Computed values

Within SCAN+rVV10, the (100) face of SrHg2In2 (space group I4/mmm) (thickness t = 9.1 Å) is found to have a work function Φ of 3.80 eV.
Ca3MgSi6 (space group Pm) was studied in optB88-vdW, where its N(E) within ~0.2 eV of EF equals 0.159 states/eV per atom.
Within r2SCAN, Zn2VO3(PO4) (space group Cm) is found to have an abs(CQ) for V of 10.5 MHz, a highest nuclear quadrupole resonance frequency of vanadium of 2.21 MHz, an electric field gradient Vzz at P of 3.46 ×10²¹ V/m² and an electric field gradient asymmetry η at the phosphorus nucleus of 0.24.
YCo2GeP (space group I4mm) was studied in r2SCAN, where its average atomic basin volume of yttrium from Bader analysis equals 14.4 Å^3, its average atomic basin volume of cobalt from Bader analysis equals 12.5 Å^3, its average atomic basin volume of germanium from Bader analysis equals 17.2 Å^3 and its average atomic basin volume of phosphorus from Bader analysis equals 17.1 Å^3.
Within r²SCAN+rVV10, CaAu4Bi4 (space group I4/m) is found to have an elastic constant C16 of 8.5 GPa.
Mn at the Zn position (Mn_{Zn}) in ZnInAlO4 (space group Cmcm) was studied in HSE06, where its donor level (+1/0) above Ev equals 1.07 eV and its donor level (+1/0) below Ec equals 2.26 eV.
BaAgP (space group P63/mmc) (temperature: 300 K) was studied in r²SCAN+rVV10, where its cubic anharmonic force as a percentage of the harmonic force at classical thermal displacements equals 21, its percentage contribution of four-phonon processes to the scattering of heat-carrying phonons equals 13 and its percent of lattice heat conduction due to interband phonon tunneling equals 2.
Ra4RhCl4 (space group C2/m) was studied in r²SCAN+rVV10, where its shortest Ra–Rh bond length equals 2.91 Å and its shortest Ra–Cl bond length equals 3.19 Å.
Within r2SCAN, ErNiGa (space group Pnma) is found to have an ωp of 3.62 eV, an RMS Fermi velocity of 3.99 ×10⁵ m/s, a ρλ of 15.8 ×10⁻¹⁶ Ω m², an ωp,min of 2.90 eV, a ħω_p (max) of 4.18 eV and a ρλ along the most favorable axis of 12.3 ×10⁻¹⁶ Ω m².
The complex formed by F at the O position and N at the O position (F_{O}–N_{O}) in rutile GeO2 was studied in HSE06 (remark: F_O–N_O(+6) may not be converged; the host may rearrange around F_O–N_O(+6)), where its total magnetic moment in charge state +6 equals 0 μ_B.
TiTa2AlC2 (space group P63/mmc) was studied in r2SCAN, where its C 2p orbital occupancy per atom equals 3.3 and its centroid of the occupied C 2p PDOS (EF = 0) equals -4.36 eV.
CrPTe (space group P213) was studied in r2SCAN, where its elastic constant C11 equals 181 GPa, its elastic constant C12 equals 34.5 GPa and its elastic constant C44 equals 54.2 GPa.
The (110) face of MgB7 (space group Imma) (top layer 2 B, then B, from the bulk band edges) was studied in r2SCAN, where its surface ionization energy equals 5.60 eV.
Mg3Bi2 (space group I-42d) (temperature: 900, bands: hse06, carriers: holes, doping: 19) was studied in perturbation theory (r²SCAN), where its optical dielectric constant (AMSET input) equals 10.8.
PtGaSi (space group P4/nmm) was studied in r2SCAN, where its Si 3p orbital occupancy per atom equals 2.6 and its centroid of the occupied Si 3p PDOS (EF = 0) equals -4.68 eV.
Cu2ZnGa (space group Pmmn) was studied in r2SCAN, where its reflectance at a wavelength of 450 nm equals 63 %, its reflectance at a wavelength of 550 nm equals 57 %, its reflectance at a wavelength of 633 nm equals 45 % and its reflectance at a wavelength of 650 nm equals 43 %.
Within r2SCAN, Au2Zn2Ga (space group Pmmn) is found to have a ρλ along the worst axis of 14.6 ×10⁻¹⁶ Ω m².
Sc3Sn7 (space group Cmmm) was studied in r2SCAN, where its Sc 3d orbital occupancy per atom equals 2.0, its centroid of the occupied Sc 3d PDOS (EF = 0) equals -1.83 eV, its Sn 5s orbital occupancy per atom equals 1.5, its centroid of the occupied Sn 5s PDOS (EF = 0) equals -7.32 eV, its Sn 5p orbital occupancy per atom equals 2.7 and its centroid of the occupied Sn 5p PDOS (EF = 0) equals -3.34 eV.
LiScAgAl (space group F-43m) was studied in PBEsol, where its minimum optical phonon frequency ω_min at the Γ point (imaginary modes negative) equals 182.6 1/cm.
A vacancy on the Pa sublattice (V_{Pa}) in K3PaSn2S6 (space group C2/m) (defect formation energy minimized over growth conditions) was studied in r²SCAN+rVV10 with HSE06 band edges, where its E_form at the VBM (q = +3) equals 2.59 eV, its E_form at the VBM (q = +1) equals 3.12 eV, its E_form at the VBM (q = -1) equals 4.08 eV and its E_form at the VBM (q = -5) equals 7.03 eV.
Within r²SCAN+rVV10, K3Ce3US8 (space group R-3m) is found to have a shortest U–S bond length of 2.73 Å, a shortest Ce–S bond length of 2.86 Å and a shortest K–S bond length of 3.21 Å.
Within r2SCAN, CaPdP (space group P-6m2) is found to have an elastic constant C11 of 180 GPa, an elastic constant C12 of 102 GPa, an elastic constant C13 of 48.4 GPa, an elastic constant C33 of 95.1 GPa and an elastic constant C44 of 32.8 GPa.
Within rVV10, CoB2 (space group P63/mmc) is found to have a N(E) within ~0.2 eV of EF of 0.472 states/eV per atom.
Within r2SCAN, Mg3InAl (space group Pnma) is found to have an ωp of 6.35 eV, an RMS Fermi velocity of 9.34 ×10⁵ m/s, a ρλ of 12.0 ×10⁻¹⁶ Ω m², an ωp,min of 5.43 eV, a ħω_p (max) of 7.23 eV and a ρλ along the most favorable axis of 9.67 ×10⁻¹⁶ Ω m².
Within r2SCAN, Ca3In2P4 (space group Pnnm) is found to have a highest phonon frequency ω_max of 348 1/cm, a highest long-wavelength LO phonon frequency ωLO of 348 1/cm, an average phonon frequency ⟨ω⟩ of 189 1/cm, a θD (from mean phonon frequency) of 362 K, a widest gap in the phonon density of states of 0 1/cm and a vibrational zero-point energy of 35.1 meV atom⁻¹.
Within r2SCAN, Ca3Au2Ge (space group Cmmm) is found to have a width of the hyperbolic frequency range of 0.00 eV and an absorptive part ε2 of the interband dielectric function averaged from 800 to 2500 nm of 30.
Mg at the Cu position (Mg_{Cu}) in LaCuS2 (space group P21/c) was studied in HSE06 (remark: further charges may be stable), where its donor level (+1/0) above Ev equals 2.17 eV and its donor level (+1/0) below Ec equals 0.02 eV.
ZnMnAl4Se8 (space group C2) was studied in r2SCAN, where its shear modulus μ equals 24.2 GPa, its Young's modulus equals 61.0 GPa, its Poisson's ratio σ equals 0.26, its mass per unit volume equals 4.14 g/cm^3, its K equals 41.8 GPa and its A^U equals 0.91.
Within r²SCAN+rVV10 with HSE06 band edges, SiO2(001) (I-42d) contacted by cubic FeRh(100) (remark: this method failed a lab check: a barrier's change between two metals on one substrate) is found to have a Schottky barrier Φn of 2.90 eV and a Schottky barrier Φp of 4.93 eV.
Ta5Pd (space group P4/mmm) was studied in PET-OMAD-S (machine-learned potential), where its Voigt–Reuss–Hill shear modulus equals 45.25 GPa, its modulus of elasticity (Hill average) equals 125.8 GPa, its C11 equals 228.5 GPa, its C12 equals 185.2 GPa, its C13 equals 166.2 GPa and its C33 equals 226.2 GPa.
Within r2SCAN, La6CoIr (space group R-3) is found to have a K of 34.3 GPa.
Within r2SCAN, Ti2CP (space group P63/mmc) is found to have a ρλ along the worst axis of 15.8 ×10⁻¹⁶ Ω m².